Calculated properties

At the r²SCAN with spin–orbit coupling level, hole transport in CaSi₂B₂O₈ (P1̄, no. 2) shows a Seebeck coefficient (1e+18 cm⁻³ doping, 600 K) of 722 uV/K, a Seebeck coefficient (1e+19 cm⁻³ doping, 600 K) of 524 uV/K, a Seebeck coefficient (1e+20 cm⁻³ doping, 600 K) of 326 uV/K and a Seebeck coefficient (1e+21 cm⁻³ doping, 600 K) of 133 uV/K. According to r²SCAN with spin–orbit coupling, hole transport in AuSbF₆ (Fm3̄m, no. 225) (remark: The undoped crystal's own electrons and holes change the coefficient by 10 μV/K or more up to 10²⁰ per cm³ at 600 K and up to 10²⁰ at 900 K, and the second set's often at heavier doping and lower temperature too. Those values, of which some even have their sign reversed, hang on the gap, and on giving electrons and holes the same relaxation time. r2SCAN usually makes a gap too narrow. HSE06 gives these bands a gap of 1.70 eV) has a Seebeck coefficient (1e+18 cm⁻³ doping, 600 K) of -271 uV/K, a Seebeck coefficient (1e+19 cm⁻³ doping, 600 K) of 44 uV/K, a Seebeck coefficient (1e+20 cm⁻³ doping, 600 K) of 420 uV/K and a Seebeck coefficient (1e+21 cm⁻³ doping, 600 K) of 234 uV/K. According to HSE06 with spin–orbit coupling, hole transport in Zn₄P₆N₁₂S (I4̄3m, no. 217) has a Seebeck coefficient (1e+18 cm⁻³ doping, 600 K) of 807 uV/K, a Seebeck coefficient (1e+19 cm⁻³ doping, 600 K) of 609 uV/K, a Seebeck coefficient (1e+20 cm⁻³ doping, 600 K) of 410 uV/K and a Seebeck coefficient (1e+21 cm⁻³ doping, 600 K) of 214 uV/K. At the r²SCAN with spin–orbit coupling level, electron carriers in CdMgSe₂ (P4̄m2, no. 115) shows a Seebeck coefficient (1e+18 cm⁻³ doping, 600 K) of -360 uV/K, a Seebeck coefficient (1e+19 cm⁻³ doping, 600 K) of -175 uV/K and a Seebeck coefficient (1e+20 cm⁻³ doping, 600 K) of -55 uV/K. At the HSE06 with spin–orbit coupling level, hole transport in Al₂Sr₃Si₂ (Immm, no. 71) shows a Seebeck coefficient (1e+18 cm⁻³ doping, 600 K) of -4 uV/K, a Seebeck coefficient (1e+19 cm⁻³ doping, 600 K) of -4 uV/K and a Seebeck coefficient (1e+21 cm⁻³ doping, 600 K) of -8 uV/K. According to r²SCAN with spin–orbit coupling, electrons in CuBO2 (I-42d) (remark: The undoped crystal's own electrons and holes change the coefficient by 10 μV/K or more up to 10¹⁸ per cm³ at 900 K, and the second set's often at heavier doping and lower temperature too. Those values hang on the gap, and on giving electrons and holes the same relaxation time. r2SCAN usually makes a gap too narrow. HSE06 gives these bands a gap of 2.85 eV) has a Seebeck coefficient (1e+18 cm⁻³ doping, 600 K) of -503 uV/K, a Seebeck coefficient (1e+19 cm⁻³ doping, 600 K) of -307 uV/K and a Seebeck coefficient (1e+20 cm⁻³ doping, 600 K) of -131 uV/K. At the r²SCAN with spin–orbit coupling level, hole transport in Ca₃Te₂S (P3̄m1, no. 164) shows a Seebeck coefficient (1e+18 cm⁻³ doping, 600 K) of 490 uV/K, a Seebeck coefficient (1e+19 cm⁻³ doping, 600 K) of 296 uV/K, a Seebeck coefficient (1e+20 cm⁻³ doping, 600 K) of 130 uV/K and a Seebeck coefficient (1e+21 cm⁻³ doping, 600 K) of 49 uV/K. According to HSE06 with spin–orbit coupling, hole transport in BeZn₂MgO₄ (I4̄2m, no. 121) has a Seebeck coefficient (1e+18 cm⁻³ doping, 600 K) of 760 uV/K, a Seebeck coefficient (1e+19 cm⁻³ doping, 600 K) of 562 uV/K, a Seebeck coefficient (1e+20 cm⁻³ doping, 600 K) of 366 uV/K and a Seebeck coefficient (1e+21 cm⁻³ doping, 600 K) of 190 uV/K. According to HSE06 with spin–orbit coupling, hole transport in LuCsS₂ (R3̄m, no. 166) has a Seebeck coefficient (1e+18 cm⁻³ doping, 600 K) of 630 uV/K, a Seebeck coefficient (1e+19 cm⁻³ doping, 600 K) of 433 uV/K, a Seebeck coefficient (1e+20 cm⁻³ doping, 600 K) of 246 uV/K and a Seebeck coefficient (1e+21 cm⁻³ doping, 600 K) of 109 uV/K. According to r²SCAN with spin–orbit coupling, holes in MgBeSe2 (I-42d) has a Seebeck coefficient (1e+18 cm⁻³ doping, 600 K) of 652 uV/K, a Seebeck coefficient (1e+19 cm⁻³ doping, 600 K) of 454 uV/K, a Seebeck coefficient (1e+20 cm⁻³ doping, 600 K) of 265 uV/K and a Seebeck coefficient (1e+21 cm⁻³ doping, 600 K) of 112 uV/K. At the HSE06 with spin–orbit coupling level, electron carriers in Zn₂CdS₃ (Cc, no. 9) shows a Seebeck coefficient (1e+18 cm⁻³ doping, 600 K) of -374 uV/K, a Seebeck coefficient (1e+19 cm⁻³ doping, 600 K) of -187 uV/K and a Seebeck coefficient (1e+20 cm⁻³ doping, 600 K) of -59 uV/K. According to r²SCAN with spin–orbit coupling, electrons in spinel Y2MgS4 (Fd-3m) has a Seebeck coefficient (1e+18 cm⁻³ doping, 600 K) of -488 uV/K, a Seebeck coefficient (1e+19 cm⁻³ doping, 600 K) of -293 uV/K and a Seebeck coefficient (1e+20 cm⁻³ doping, 600 K) of -124 uV/K. At the HSE06 with spin–orbit coupling level, electron carriers in Sn₂CdBeAs₄ (I4̄2m, no. 121) shows a Seebeck coefficient (1e+18 cm⁻³ doping, 600 K) of -417 uV/K, a Seebeck coefficient (1e+19 cm⁻³ doping, 600 K) of -228 uV/K and a Seebeck coefficient (1e+20 cm⁻³ doping, 600 K) of -84 uV/K. At the r²SCAN with spin–orbit coupling level, hole transport in mercury(II) hydroxide fluoride (P2₁2₁2₁, no. 19) shows a Seebeck coefficient (1e+18 cm⁻³ doping, 600 K) of 753 uV/K, a Seebeck coefficient (1e+19 cm⁻³ doping, 600 K) of 555 uV/K, a Seebeck coefficient (1e+20 cm⁻³ doping, 600 K) of 358 uV/K and a Seebeck coefficient (1e+21 cm⁻³ doping, 600 K) of 174 uV/K. At the r²SCAN with spin–orbit coupling level, electron carriers in TaS₅ (P2₁/m, no. 11) (remark: The undoped crystal's own electrons and holes change the coefficient by 10 μV/K or more up to 10²¹ per cm³ at 300 K, up to 10²¹ at 600 K and up to 10²¹ at 900 K, and the second set's often at heavier doping and lower temperature too. Those values hang on the overlap, and on giving electrons and holes the same relaxation time. r2SCAN can close a real gap. HSE06 gives these bands no gap) shows a Seebeck coefficient (1e+18 cm⁻³ doping, 600 K) of -11 uV/K, a Seebeck coefficient (1e+19 cm⁻³ doping, 600 K) of -11 uV/K and a Seebeck coefficient (1e+20 cm⁻³ doping, 600 K) of -11 uV/K. According to r²SCAN with spin–orbit coupling, electron carriers in praseodymium niobate (C2/c, no. 15) has a Seebeck coefficient (1e+18 cm⁻³ doping, 600 K) of -729 uV/K, a Seebeck coefficient (1e+19 cm⁻³ doping, 600 K) of -531 uV/K, a Seebeck coefficient (1e+20 cm⁻³ doping, 600 K) of -338 uV/K and a Seebeck coefficient (1e+21 cm⁻³ doping, 600 K) of -165 uV/K. At the r²SCAN with spin–orbit coupling level, hole transport in gallium telluride (R3m, no. 160) (remark: The undoped crystal's own electrons and holes change the coefficient by 10 μV/K or more up to 10¹⁸ per cm³ at 600 K and up to 10¹⁹ at 900 K, and the second set's often at heavier doping and lower temperature too. Those values hang on the gap, and on giving electrons and holes the same relaxation time. r2SCAN usually makes a gap too narrow. HSE06 gives these bands a gap of 0.87 eV) shows a Seebeck coefficient (1e+18 cm⁻³ doping, 600 K) of 426 uV/K, a Seebeck coefficient (1e+19 cm⁻³ doping, 600 K) of 259 uV/K and a Seebeck coefficient (1e+20 cm⁻³ doping, 600 K) of 105 uV/K. At the r²SCAN with spin–orbit coupling level, electrons in In2S5 (Cc) shows a Seebeck coefficient (1e+18 cm⁻³ doping, 600 K) of -450 uV/K, a Seebeck coefficient (1e+19 cm⁻³ doping, 600 K) of -257 uV/K and a Seebeck coefficient (1e+20 cm⁻³ doping, 600 K) of -98 uV/K. According to r²SCAN with spin–orbit coupling, holes in Cs2SnI6 (Fm-3m) (remark: The undoped crystal's own electrons and holes change the coefficient by 10 μV/K or more up to 10¹⁸ per cm³ at 300 K, up to 10¹⁹ at 600 K and up to 10²⁰ at 900 K, and the second set's often at heavier doping and lower temperature too. Those values, of which some even have their sign reversed, hang on the gap, and on giving electrons and holes the same relaxation time. r2SCAN usually makes a gap too narrow. HSE06 gives these bands a gap of 0.64 eV) has a Seebeck coefficient (1e+18 cm⁻³ doping, 600 K) of -96 uV/K, a Seebeck coefficient (1e+19 cm⁻³ doping, 600 K) of 119 uV/K, a Seebeck coefficient (1e+20 cm⁻³ doping, 600 K) of 256 uV/K and a Seebeck coefficient (1e+21 cm⁻³ doping, 600 K) of 113 uV/K. According to HSE06 with spin–orbit coupling, electron carriers in stibnite-type bismuth(III) sulfide has a Seebeck coefficient (1e+18 cm⁻³ doping, 600 K) of -552 uV/K, a Seebeck coefficient (1e+19 cm⁻³ doping, 600 K) of -354 uV/K, a Seebeck coefficient (1e+20 cm⁻³ doping, 600 K) of -164 uV/K and a Seebeck coefficient (1e+21 cm⁻³ doping, 600 K) of -43 uV/K. At the r²SCAN with spin–orbit coupling level, electrons in ScMo2O7F (P2/c) shows a Seebeck coefficient (1e+18 cm⁻³ doping, 600 K) of -673 uV/K, a Seebeck coefficient (1e+19 cm⁻³ doping, 600 K) of -475 uV/K, a Seebeck coefficient (1e+20 cm⁻³ doping, 600 K) of -277 uV/K and a Seebeck coefficient (1e+21 cm⁻³ doping, 600 K) of -96 uV/K. According to r²SCAN with spin–orbit coupling, electron carriers in germanium triphosphide (R3̄m, no. 166) (remark: The undoped crystal's own electrons and holes change the coefficient by 10 μV/K or more up to 10²¹ per cm³ at 300 K, up to 10²¹ at 600 K and up to 10²¹ at 900 K, and the second set's often at heavier doping and lower temperature too. Those values, of which some even have their sign reversed, hang on the overlap, and on giving electrons and holes the same relaxation time. r2SCAN can close a real gap. HSE06 gives these bands no gap) has a Seebeck coefficient (1e+18 cm⁻³ doping, 600 K) of 6 uV/K, a Seebeck coefficient (1e+19 cm⁻³ doping, 600 K) of 6 uV/K, a Seebeck coefficient (1e+20 cm⁻³ doping, 600 K) of 6 uV/K and a Seebeck coefficient (1e+21 cm⁻³ doping, 600 K) of 7 uV/K. According to r²SCAN with spin–orbit coupling, hole transport in In₂BP₃O₁₂ (P6₃/m, no. 176) (remark: The holes are so heavy that they may hop rather than move in bands, which the calculation assumes) has a Seebeck coefficient (1e+18 cm⁻³ doping, 600 K) of 842 uV/K, a Seebeck coefficient (1e+19 cm⁻³ doping, 600 K) of 644 uV/K, a Seebeck coefficient (1e+20 cm⁻³ doping, 600 K) of 446 uV/K and a Seebeck coefficient (1e+21 cm⁻³ doping, 600 K) of 249 uV/K. According to HSE06 with spin–orbit coupling, hole transport in Cd₂TeSe (P4̄m2, no. 115) has a Seebeck coefficient (1e+18 cm⁻³ doping, 600 K) of 558 uV/K, a Seebeck coefficient (1e+19 cm⁻³ doping, 600 K) of 364 uV/K, a Seebeck coefficient (1e+20 cm⁻³ doping, 600 K) of 191 uV/K and a Seebeck coefficient (1e+21 cm⁻³ doping, 600 K) of 71 uV/K.